{"compound": "Ca₂RhF₈", "space_group": "C2/m", "method": "DFT (r2SCAN)", "volume of the unit cell [Å³]": 294.9, "number of atoms in the cell": 22}
{"compound": "CaBaTi₂O₆", "space_group": "P4/mmm", "method": "DFT (PBE)", "volume of the unit cell (10 atoms) [Å³]": 123.8}
{"compound": "Fe₆O", "space_group": "P3̄1m", "method": "DFT (r2SCAN)", "volume of the unit cell (7 atoms) [Å³]": 80.92}
{"compound": "MoMnIrGe", "space_group": "F-43m", "method": "OFR2", "remark": "doubtful", "volume of the unit cell (Z = 4) [Å³]": 219.8}
{"compound": "SrPbSnTiO₆", "space_group": "I4̄", "method": "SevenNet-l3i5 (machine-learned potential)", "volume of the unit cell [Å³]": 263.1, "number of atoms in the cell": 20}
{"compound": "SnCd₃SSe₃", "space_group": "R3m", "method": "DFT (r2SCAN)", "volume of the unit cell (hexagonal axes, Z = 3) [Å³]": 561.1, "volume per atom [Å³]": 23.38}
{"compound": "Pt7Ni", "space_group": "Fm-3m", "method": "N12", "volume of the unit cell (Z = 4) [Å³]": 469.2, "volume per atom [Å³]": 14.66}
{"compound": "NbSbS₂", "space_group": "P6₃/mmc", "method": "r2SCAN+rVV10", "volume of the unit cell (Z = 2) [Å³]": 165.9, "volume per atom [Å³]": 20.74}